{"formula": "Gd₃InO₆", "sg": "R-3", "xc": "DFT-r2SCAN", "conventional cell volume (hexagonal axes) [Å³]": 903.6, "number of atoms in the cell": 60}